InCm2SbO7 (Imma); DFT-r2SCAN; total magnetic moment 0.00 μB per formula unit